Formula & Symmetry & Case & Theory & Remark & Result \\
\hline
MgN$_{4}$WZn$_{2}$ & I-42m & n-type conduction & HSE06 with spin–orbit coupling & - & maximum PF/τ at 300 K 5.1 ×10¹⁰ W/(m K² s); maximum PF/τ at 600 K 18 ×10¹⁰ W/(m K² s); maximum PF/τ at 900 K 34 ×10¹⁰ W/(m K² s) \\
In$_{2}$S$_{8}$Zn$_{5}$ & I-4m2 & n-type conduction & HSE06 with spin–orbit coupling & - & maximum PF/τ at 300 K 1.8 ×10¹⁰ W/(m K² s); maximum PF/τ at 600 K 5.0 ×10¹⁰ W/(m K² s); maximum PF/τ at 900 K 9.3 ×10¹⁰ W/(m K² s) \\
Cl$_{4}$KTl & I4$_{1}$/a & holes in the valence band & r2SCAN with spin–orbit coupling & The holes are so heavy that they may hop rather than move in bands, which the calculation assumes & maximum PF/τ at 300 K 10 ×10¹⁰ W/(m K² s); maximum PF/τ at 600 K 13 ×10¹⁰ W/(m K² s); maximum PF/τ at 900 K 14 ×10¹⁰ W/(m K² s) \\
CaInBr3 & Cmcm & electrons & r2SCAN with spin–orbit coupling & - & maximum power factor divided by relaxation time at 300 K with a Seebeck coefficient magnitude of at least 100 μV/K 13 ×10¹⁰ W/(m K² s) \\
Cu$_{2}$Mg$_{2}$Sb$_{4}$Sr$_{3}$ & P-3m1 & holes in the valence band & r2SCAN with spin–orbit coupling & The undoped crystal's own electrons and holes change the coefficient by 10 μV/K or more up to 10¹⁸ per cm³ at 600 K and up to 10¹⁹ at 900 K, and the second set's often at heavier doping and lower temperature too. Those values hang on the gap, and on giving electrons and holes the same relaxation time. r2SCAN usually makes a gap too narrow. HSE06 gives these bands a gap of 0.60 eV & maximum power factor divided by relaxation time at 600 K with a Seebeck coefficient magnitude of at least 100 μV/K 5.9 ×10¹⁰ W/(m K² s); maximum power factor divided by relaxation time at 900 K with a Seebeck coefficient magnitude of at least 100 μV/K 13 ×10¹⁰ W/(m K² s) \\
O$_{12}$S$_{3}$Sc$_{2}$ & R-3c & n-type conduction & r2SCAN with spin–orbit coupling & The electrons are so heavy that they may hop rather than move in bands, which the calculation assumes & maximum PF/τ at 300 K 4.0 ×10¹⁰ W/(m K² s); maximum PF/τ at 600 K 5.9 ×10¹⁰ W/(m K² s); maximum PF/τ at 900 K 6.3 ×10¹⁰ W/(m K² s) \\
CrB-type SiSr & - & holes in the valence band & r2SCAN with spin–orbit coupling & The undoped crystal's own electrons and holes change the coefficient by 10 μV/K or more up to 10²¹ per cm³ at 300 K, up to 10²¹ at 600 K and up to 10²¹ at 900 K, and the second set's often at heavier doping and lower temperature too. Those values, of which some even have their sign reversed, hang on the overlap, and on giving electrons and holes the same relaxation time. r2SCAN can close a real gap & maximum PF/τ at 300 K 0.0072 ×10¹⁰ W/(m K² s); maximum PF/τ at 600 K 0.00054 ×10¹⁰ W/(m K² s) \\
ordered CdTe$_{0.2}$S$_{0.8}$ & I-4m2 & n-type conduction & HSE06 with spin–orbit coupling & - & maximum PF/τ at 300 K 1.5 ×10¹⁰ W/(m K² s); maximum PF/τ at 600 K 4.2 ×10¹⁰ W/(m K² s); maximum PF/τ at 900 K 7.6 ×10¹⁰ W/(m K² s) \\
Cd$_{2}$Hg$_{2}$MgTe$_{5}$ & I-4m2 & n-type conduction & HSE06 with spin–orbit coupling & - & maximum PF/τ at 300 K 1.1 ×10¹⁰ W/(m K² s); maximum PF/τ at 600 K 2.9 ×10¹⁰ W/(m K² s); maximum PF/τ at 900 K 5.1 ×10¹⁰ W/(m K² s) \\
AsCs$_{2}$NaO$_{4}$ & P2$_{1}$/m & n-type conduction & r2SCAN with spin–orbit coupling & - & maximum PF/τ at 300 K 2.7 ×10¹⁰ W/(m K² s); maximum PF/τ at 600 K 7.3 ×10¹⁰ W/(m K² s); maximum PF/τ at 900 K 13 ×10¹⁰ W/(m K² s) \\
AgFSSr & P4/nmm & n-type conduction & r2SCAN with spin–orbit coupling & - & maximum PF/τ at 300 K 2.5 ×10¹⁰ W/(m K² s); maximum PF/τ at 600 K 6.7 ×10¹⁰ W/(m K² s); maximum PF/τ at 900 K 11 ×10¹⁰ W/(m K² s) \\
BaCa(O2)2 & P-1 & holes & r2SCAN with spin–orbit coupling & - & maximum PF/τ at 300 K 22 ×10¹⁰ W/(m K² s); maximum PF/τ at 600 K 47 ×10¹⁰ W/(m K² s); maximum PF/τ at 900 K 56 ×10¹⁰ W/(m K² s) \\